Computed values

formula; symmetry; method; result
Sr6PtAg5; Cmmm; r²SCAN; resistivity times mean free path along worst axis 14.7 ×10⁻¹⁶ Ω m²
Mn2Cu2Al3; Cmmm; r²SCAN; resistivity times mean free path along worst axis 32.3 ×10⁻¹⁶ Ω m²
LuNi2Be3; P6/mmm; r²SCAN; resistivity times mean free path along worst axis 11.4 ×10⁻¹⁶ Ω m²
BaSr3Ir; Cmc2_1; r2SCAN+rVV10; "resistivity times mean free path along worst axis 56.8 ×10⁻¹⁶ Ω m²; spin polarisation of current -15 %"